Calculated properties

r²SCAN+U predicts that Mn2GeO4 (space group Pbam) has an electrons per atom (filled shells, Mn 3d) of 5.2, a band centre from the valence band top (filled shells, Mn 3d) of -3.06 eV, an electrons per atom (filled shells, Ge 4s) of 0.6, a band centre from the valence band top (filled shells, Ge 4s) of -9.05 eV, an electrons per atom (filled shells, Ge 4p) of 0.9 and a band centre from the valence band top (filled shells, Ge 4p) of -6.19 eV.
r²SCAN+U predicts that triclinic MnVWO6 (space group P-1) has an electrons per atom (filled shells, Mn 3d) of 5.1, a band centre from the valence band top (filled shells, Mn 3d) of -2.65 eV, an electrons per atom (filled shells, V 3d) of 2.9, a band centre from the valence band top (filled shells, V 3d) of -3.61 eV, an electrons per atom (filled shells, W 5d) of 3.0 and a band centre from the valence band top (filled shells, W 5d) of -5.77 eV.
DFT-r2SCAN predicts that cubic NiHg4 (space group Im-3m) has an electrons per atom (filled shells, Ni 3d) of 9.0, a band centre from the Fermi level (filled shells, Ni 3d) of -1.50 eV, an electrons per atom (filled shells, Hg 5d) of 10 and a band centre from the Fermi level (filled shells, Hg 5d) of -7.33 eV.
DFT-r2SCAN gives orthorhombic La2Co2SnC (space group Immm) an electrons per atom (filled shells, La 5d) of 2.1, a band centre from the Fermi level (filled shells, La 5d) of -2.44 eV, an electrons per atom (filled shells, La 4f) of 0.2, a band centre from the Fermi level (filled shells, La 4f) of -1.82 eV, an electrons per atom (filled shells, Co 3d) of 7.8 and a band centre from the Fermi level (filled shells, Co 3d) of -2.14 eV.
DFT-r2SCAN gives rhombohedral Sr3Pb(CO3)4 (space group R32) an electrons per atom (filled shells, Pb 6s) of 1.9, a band centre from the valence band top (filled shells, Pb 6s) of -5.65 eV, an electrons per atom (filled shells, Pb 6p) of 0.8, a band centre from the valence band top (filled shells, Pb 6p) of -3.86 eV, an electrons per atom (filled shells, C 2p) of 1.4 and a band centre from the valence band top (filled shells, C 2p) of -5.99 eV.
DFT-r2SCAN gives tetragonal Y8In (space group I4/mmm) an electrons per atom (filled shells, Y 4d) of 2.0, a band centre from the Fermi level (filled shells, Y 4d) of -1.14 eV, an electrons per atom (filled shells, In 5s) of 1.2, a band centre from the Fermi level (filled shells, In 5s) of -5.59 eV, an electrons per atom (filled shells, In 5p) of 2.5 and a band centre from the Fermi level (filled shells, In 5p) of -1.73 eV.
DFT-r2SCAN gives Zr4Rh5Ir (space group C2/m) an electrons per atom (filled shells, Zr 4d) of 2.9, a band centre from the Fermi level (filled shells, Zr 4d) of -3.18 eV, an electrons per atom (filled shells, Rh 4d) of 8.3, a band centre from the Fermi level (filled shells, Rh 4d) of -2.93 eV, an electrons per atom (filled shells, Ir 5d) of 8.0 and a band centre from the Fermi level (filled shells, Ir 5d) of -3.14 eV.
DFT-r2SCAN predicts that Ni8ZnSi2 (space group C2/m) has an electrons per atom (filled shells, Ni 3d) of 8.9, a band centre from the Fermi level (filled shells, Ni 3d) of -2.02 eV, an electrons per atom (filled shells, Zn 3d) of 10, a band centre from the Fermi level (filled shells, Zn 3d) of -7.34 eV, an electrons per atom (filled shells, Si 3p) of 3.1 and a band centre from the Fermi level (filled shells, Si 3p) of -5.08 eV.
r²SCAN+rVV10 gives orthorhombic CaSbAs (space group Cmcm) an electrons per atom (filled shells, As 4p) of 3.9 and a band centre from the Fermi level (filled shells, As 4p) of -3.13 eV.
DFT-r2SCAN predicts that monoclinic Mg3ZnBi (space group P21/m) has an electrons per atom (filled shells, Zn 3d) of 10, a band centre from the Fermi level (filled shells, Zn 3d) of -7.69 eV, an electrons per atom (filled shells, Bi 6s) of 1.9, a band centre from the Fermi level (filled shells, Bi 6s) of -11.49 eV, an electrons per atom (filled shells, Bi 6p) of 4.7 and a band centre from the Fermi level (filled shells, Bi 6p) of -3.06 eV.
DFT-r2SCAN gives tetragonal Mn3GeC (space group I4/mcm) an electrons per atom (filled shells, C 2p) of 3.5 and a band centre from the Fermi level (filled shells, C 2p) of -4.82 eV.
DFT-r2SCAN gives TiPt6Al (space group P4/mmm) an electrons per atom (filled shells, Ti 3d) of 2.7, a band centre from the Fermi level (filled shells, Ti 3d) of -3.16 eV, an electrons per atom (filled shells, Pt 5d) of 8.9, a band centre from the Fermi level (filled shells, Pt 5d) of -3.79 eV, an electrons per atom (filled shells, Al 3p) of 2.1 and a band centre from the Fermi level (filled shells, Al 3p) of -5.06 eV.